{"compound": "CuC2NH2Br", "space_group": "P-1, #2", "method": "r2SCAN+rVV10", "isochoric heat capacity C_V at T = 50 K [J/(mol K)]": 34.3, "isochoric heat capacity C_V at T = 100 K [J/(mol K)]": 57.4, "isochoric heat capacity C_V at T = 200 K [J/(mol K)]": 77.0, "isochoric heat capacity C_V at T = 298 K [J/(mol K)]": 91.0, "isochoric heat capacity C_V at T = 600 K [J/(mol K)]": 125.3, "isochoric heat capacity C_V at T = 1000 K [J/(mol K)]": 146.3}
{"compound": "MgCr2Se4", "space_group": "Fd-3m, #227", "method": "r2SCAN", "isochoric heat capacity C_V at T = 50 K [J/(mol K)]": 40.6, "isochoric heat capacity C_V at T = 100 K [J/(mol K)]": 99.4, "isochoric heat capacity C_V at T = 200 K [J/(mol K)]": 147.7, "isochoric heat capacity C_V at T = 298 K [J/(mol K)]": 161.7, "isochoric heat capacity C_V at T = 600 K [J/(mol K)]": 171.5, "isochoric heat capacity C_V at T = 1000 K [J/(mol K)]": 173.6}
{"compound": "FeB-type LaCu", "method": "r2SCAN", "isochoric heat capacity C_V at T = 50 K [J/(mol K)]": 27.4, "isochoric heat capacity C_V at T = 100 K [J/(mol K)]": 42.0, "isochoric heat capacity C_V at T = 200 K [J/(mol K)]": 47.6, "isochoric heat capacity C_V at T = 298 K [J/(mol K)]": 48.8, "isochoric heat capacity C_V at T = 600 K [J/(mol K)]": 49.6, "isochoric heat capacity C_V at T = 1000 K [J/(mol K)]": 49.8}
{"compound": "Cs2Ag2HfS4", "space_group": "C222, #21", "method": "r2SCAN+rVV10", "isochoric heat capacity C_V at T = 50 K [J/(mol K)]": 101.7, "isochoric heat capacity C_V at T = 100 K [J/(mol K)]": 155.7, "isochoric heat capacity C_V at T = 200 K [J/(mol K)]": 198.0, "isochoric heat capacity C_V at T = 298 K [J/(mol K)]": 211.5, "isochoric heat capacity C_V at T = 600 K [J/(mol K)]": 220.5, "isochoric heat capacity C_V at T = 1000 K [J/(mol K)]": 223.2}
{"compound": "rubidium hexafluorotitanate (Rb2TiF6)", "space_group": "P63mc, #186", "method": "r2SCAN", "isochoric heat capacity C_V at T = 50 K [J/(mol K)]": 72.0, "isochoric heat capacity C_V at T = 100 K [J/(mol K)]": 120.6, "isochoric heat capacity C_V at T = 200 K [J/(mol K)]": 170.1, "isochoric heat capacity C_V at T = 298 K [J/(mol K)]": 193.5, "isochoric heat capacity C_V at T = 600 K [J/(mol K)]": 215.1, "isochoric heat capacity C_V at T = 1000 K [J/(mol K)]": 221.4}
{"compound": "NiAu2(NH3)2(CN)4", "space_group": "C2/c, #15", "method": "r2SCAN+rVV10", "isochoric heat capacity C_V at T = 50 K [J/(mol K)]": 76, "isochoric heat capacity C_V at T = 100 K [J/(mol K)]": 146, "isochoric heat capacity C_V at T = 200 K [J/(mol K)]": 239, "isochoric heat capacity C_V at T = 298 K [J/(mol K)]": 285, "isochoric heat capacity C_V at T = 600 K [J/(mol K)]": 348, "isochoric heat capacity C_V at T = 1000 K [J/(mol K)]": 391}
{"compound": "Rb2P3", "space_group": "Fmmm, #69", "method": "r2SCAN+rVV10", "isochoric heat capacity C_V at T = 50 K [J/(mol K)]": 53.5, "isochoric heat capacity C_V at T = 100 K [J/(mol K)]": 82.0, "isochoric heat capacity C_V at T = 200 K [J/(mol K)]": 104.5, "isochoric heat capacity C_V at T = 298 K [J/(mol K)]": 114.0, "isochoric heat capacity C_V at T = 600 K [J/(mol K)]": 121.5, "isochoric heat capacity C_V at T = 1000 K [J/(mol K)]": 123.5}
{"compound": "Li(NH3)I", "space_group": "Cmc21, #36", "method": "r2SCAN+rVV10", "isochoric heat capacity C_V at T = 50 K [J/(mol K)]": 36.6, "isochoric heat capacity C_V at T = 100 K [J/(mol K)]": 57.6, "isochoric heat capacity C_V at T = 200 K [J/(mol K)]": 78.6, "isochoric heat capacity C_V at T = 298 K [J/(mol K)]": 89.4, "isochoric heat capacity C_V at T = 600 K [J/(mol K)]": 106.2, "isochoric heat capacity C_V at T = 1000 K [J/(mol K)]": 120.0}
{"compound": "perovskite NdTiO3", "method": "r2SCAN+U", "isochoric heat capacity C_V at T = 50 K [J/(mol K)]": 14.5, "isochoric heat capacity C_V at T = 100 K [J/(mol K)]": 40.5, "isochoric heat capacity C_V at T = 200 K [J/(mol K)]": 81.0, "isochoric heat capacity C_V at T = 298 K [J/(mol K)]": 100.0, "isochoric heat capacity C_V at T = 600 K [J/(mol K)]": 117.5, "isochoric heat capacity C_V at T = 1000 K [J/(mol K)]": 122.0}
{"compound": "C3H6LiO7P", "space_group": "P-1, #2", "method": "r2SCAN+rVV10", "isochoric heat capacity C_V at T = 50 K [J/(mol K)]": 40, "isochoric heat capacity C_V at T = 100 K [J/(mol K)]": 86, "isochoric heat capacity C_V at T = 200 K [J/(mol K)]": 157, "isochoric heat capacity C_V at T = 298 K [J/(mol K)]": 212, "isochoric heat capacity C_V at T = 600 K [J/(mol K)]": 313, "isochoric heat capacity C_V at T = 1000 K [J/(mol K)]": 371}
{"compound": "BaAg2O2", "space_group": "I41/amd, #141", "method": "r2SCAN", "isochoric heat capacity C_V at T = 50 K [J/(mol K)]": 51.5, "isochoric heat capacity C_V at T = 100 K [J/(mol K)]": 78.0, "isochoric heat capacity C_V at T = 200 K [J/(mol K)]": 101.5, "isochoric heat capacity C_V at T = 298 K [J/(mol K)]": 112.0, "isochoric heat capacity C_V at T = 600 K [J/(mol K)]": 121.0, "isochoric heat capacity C_V at T = 1000 K [J/(mol K)]": 123.5}
{"compound": "BiTiRuO6", "space_group": "P312, #149", "method": "r2SCAN", "isochoric heat capacity C_V at T = 50 K [J/(mol K)]": 33.3, "isochoric heat capacity C_V at T = 100 K [J/(mol K)]": 73.8, "isochoric heat capacity C_V at T = 200 K [J/(mol K)]": 138.6, "isochoric heat capacity C_V at T = 298 K [J/(mol K)]": 174.6, "isochoric heat capacity C_V at T = 600 K [J/(mol K)]": 209.7, "isochoric heat capacity C_V at T = 1000 K [J/(mol K)]": 218.7}
{"compound": "KPrS2", "space_group": "R-3m, #166", "method": "r2SCAN+rVV10", "isochoric heat capacity C_V at T = 50 K [J/(mol K)]": 28.8, "isochoric heat capacity C_V at T = 100 K [J/(mol K)]": 64.0, "isochoric heat capacity C_V at T = 200 K [J/(mol K)]": 88.0, "isochoric heat capacity C_V at T = 298 K [J/(mol K)]": 94.0, "isochoric heat capacity C_V at T = 600 K [J/(mol K)]": 98.4, "isochoric heat capacity C_V at T = 1000 K [J/(mol K)]": 99.2}
{"compound": "rock-salt LuBi", "space_group": "Fm-3m", "method": "r2SCAN+rVV10", "isochoric heat capacity C_V at T = 50 K [J/(mol K)]": 29.4, "isochoric heat capacity C_V at T = 100 K [J/(mol K)]": 43.0, "isochoric heat capacity C_V at T = 200 K [J/(mol K)]": 48.0, "isochoric heat capacity C_V at T = 298 K [J/(mol K)]": 49.0, "isochoric heat capacity C_V at T = 600 K [J/(mol K)]": 49.6, "isochoric heat capacity C_V at T = 1000 K [J/(mol K)]": 49.8}
{"compound": "CrB-type HfNi", "method": "r2SCAN", "isochoric heat capacity C_V at T = 50 K [J/(mol K)]": 16.6, "isochoric heat capacity C_V at T = 100 K [J/(mol K)]": 34.6, "isochoric heat capacity C_V at T = 200 K [J/(mol K)]": 45.2, "isochoric heat capacity C_V at T = 298 K [J/(mol K)]": 47.6, "isochoric heat capacity C_V at T = 600 K [J/(mol K)]": 49.4, "isochoric heat capacity C_V at T = 1000 K [J/(mol K)]": 49.6}
{"compound": "Cs2SrPuO6", "space_group": "Fm-3m, #225", "method": "r2SCAN", "isochoric heat capacity C_V at T = 50 K [J/(mol K)]": 69, "isochoric heat capacity C_V at T = 100 K [J/(mol K)]": 131, "isochoric heat capacity C_V at T = 200 K [J/(mol K)]": 190, "isochoric heat capacity C_V at T = 298 K [J/(mol K)]": 215, "isochoric heat capacity C_V at T = 600 K [J/(mol K)]": 239, "isochoric heat capacity C_V at T = 1000 K [J/(mol K)]": 246}